Computed values

We ran r2SCAN on Ba1 C2 N4 Zn1 (Pbca, no. 61) (at 300 kelvin) and found that its median group velocity of heat-carrying phonons is 2.2 km s⁻¹.

When Au2 Pd2 Zn3 (C2/m, no. 12) is calculated with r2SCAN, the V_zz(Pd) is 5.44 ×10²¹ V/m², the asymmetry parameter of the electric field gradient at Pd is 0.00, the unsigned quadrupole coupling constant (QCC) of Pd is 86.8 MHz and the highest pure quadrupole resonance frequency of palladium is 26.0 MHz.

We ran HSE06 on LaPdF6 (P-1) and found that its calculated minimum direct band gap is 3.45 eV.

When Li3AlSiO5 (Pna21) (at 300 K) is calculated with r2SCAN, the wavenumber below which vibrational modes carry 50% of the heat current is 86 cm-1 and the wavenumber below which vibrational modes carry 90% of the heat current is 193 cm-1.

When Ba1 Ge2 La2 S8 (Cc, no. 9) is calculated with r²SCAN+rVV10, the elastic stiffness constant C44 is 12.8 GPa, the elastic stiffness constant C55 is 11.0 GPa, the elastic stiffness constant C66 is 13.9 GPa, the elastic stiffness constant C15 is 3.2 GPa, the elastic stiffness constant C25 is 0.7 GPa and the elastic stiffness constant C35 is 1.2 GPa.

We ran r²SCAN+rVV10 on Tl3La2NpSe6 (C2/m) and found that its electron effective mass for density of states calculations is 3.0 m_0, its N_c at 300 K is 1.3e+20 per cm³, its energy distance to the next-lowest conduction band with the same spin orientation is 0.04 eV, its m_h is 11 m_0, its valence band DOS mass is 7.0 m_0 and its N_v at 300 K is 4.7e+20 per cm³.

When P63mc ZnO(11-20) on F-43m GaP(110), fit 2 is calculated with r²SCAN+rVV10 with HSE06 band edges, the VBM of ZnO relative to GaP is -2.09 eV and the CBM of ZnO relative to GaP is -1.78 eV.

When Ba1 O6 Pr1 Sb1 Sr1 (F-43m, no. 216) is calculated with r2SCAN, the volume is 15.8 Å³/atom.

We ran r²SCAN+rVV10 shifted to the HSE06 gap on Bi1 Np1 Rb2 Se4 (P2/m, no. 10) and found that its n(589 nm, E ⊥ ab) is 2.51, its index of refraction for a-polarized light (589 nm) is 2.80 and its index of refraction for b-polarized light (589 nm) is 2.91.

We ran r2SCAN on Cu2 La1 Mg2 Sn2 (R-3m, no. 166) and found that its CIELAB lightness L* is 73, its a* is -3, its CIELAB b* is -7 and its C* is 8.

We ran r2SCAN on the (001) surface of Sn4(C2O4)(PO4)2 (P21/c) (ending in half a plane of Sn over O, from the bulk band edges) and found that its surface electron affinity χ is 3.58 eV.

When Si1 Te2 (Ibam, no. 72) is calculated with HSE06, the calculated band gap is 1.47 eV.